compound, space group, functional, result
Mg5InSi, P4/mmm, SevenNet-0 (machine-learned potential), volume of the unit cell 156.9 Å³; number of atoms in the cell 7
HfTiSi, I4/mmm, DFT-r2SCAN, unit cell volume 204.8 Å³; number of atoms in the cell 12; volume per atom 17.07 Å³
ordered HgS0.5Te0.5, P3m1, PET-OMat-S (machine-learned potential), volume of the conventional unit cell (4 atoms) 127.6 Å³
alpha-PbO2-type germanium dioxide, -, DFT (LDA), unit cell volume (12 atoms) 108.7 Å³; volume per atom 9.056 Å³
RuPd4PtSi3, Amm2, HISS, unit-cell volume (18 atoms) 250.9 Å³
CaMg2Al2N4, Cm, DFT-HSE06, cell volume 214.5 Å³; number of formula units Z 2
Rh2MnSi, Fm-3m, DFT-r2SCAN, cell volume V (Z = 4) 210.4 Å³; volume per atom 13.15 Å³
LaAcBiI5, C2/m, r2SCAN+rVV10, conventional cell volume (Z = 4) 1277 Å³; volume per atom 39.91 Å³